First-principles data

Calculations on Nb3Te2Se4 in P3m1 with r2SCAN+rVV10 yield a D_calc of 6.30 g cm⁻³.
With rev-vdW-DF2, we obtain for PdS2F6 in P-1 a D_calc of 3.486 g cm⁻³, an average distance from each atom to its closest neighbor of 1.746 Å, a lattice constant a of 4.192 Å, a length of lattice vector b of 4.628 Å, a c of 7.219 Å and a F-site bond distance averaged over the first neighbor shell of 1.751 Å.
Calculations on Ga3SiB2O8(BO3) in P1 (nonmagnetic calculation) with r2SCAN yield a D_calc of 3.93 g cm⁻³ and a cohesive energy per atom of 5.88 eV per atom.
Calculations on La2CdAs2P2 in P21 with r2SCAN yield a D_calc of 5.70 g cm⁻³, a signed distance to the hull of all other phases (positive above) of 54 meV per atom and a cohesive energy per atom of 4.15 eV per atom.
With r2SCAN+rVV10, we obtain for amorphous Ge11Te71Se18 (remark: a learned potential made the glass) a material density of 5.352 g cm⁻³, a Young's modulus E of 19.200 GPa, a mean coordination of 2.340, an average bond length of 2.681 Å and an energy of formation of 0.045 eV per atom.
Calculations on PdZn7Ge8As12P4 in P1 with r2SCAN yield a D_calc of 5.15 g cm⁻³, a signed distance to the hull of all other phases (positive above) of 48 meV per atom, a cohesive energy per atom of 3.13 eV per atom and a DOS(EF) of 0.25 per eV per atom.
With r2SCAN, we obtain for amorphous Co60Fe20B20 (remark: a learned potential made the glass) a material density of 8.10 g cm⁻³.
With r2SCAN+rVV10, we obtain for amorphous Si84Al16 oxide (remark: a learned potential made the glass) a material density of 2.31 g cm⁻³.
With r2SCAN, we obtain for NaSr6In2O6 in I4/mmm a D_calc of 5.06 g cm⁻³, a signed distance to the hull of all other phases (positive above) of 83 meV per atom, a cohesive energy per atom of 4.59 eV per atom and a DOS(EF) of 0.14 per eV per atom.
With r2SCAN, we obtain for a-Fe0.7B0.3 (remark: a learned potential made the glass) a material density of 7.15 g cm⁻³.
With r2SCAN+rVV10, we obtain for amorphous La39Hf33Zr28 oxynitride with 43% N (remark: a learned potential made the glass) a material density of 7.08 g cm⁻³.
With r2SCAN, we obtain for Tm4Ru3Zn in Im-3m a D_calc of 11.38 g cm⁻³, a signed distance to the hull of all other phases (positive above) of 33 meV per atom and a DOS(EF) of 0.56 per eV per atom.